PbS2Se2Sn2Zn (space group P2/m) | HSE06 hybrid DFT | conventional cell volume (8 atoms) 199.4 Å³ | volume per atom 24.93 Å³
As3LaY2 (space group Immm) | r2SCAN+rVV10 | unit cell volume (Z = 2) 313.6 Å³ | volume per atom 26.13 Å³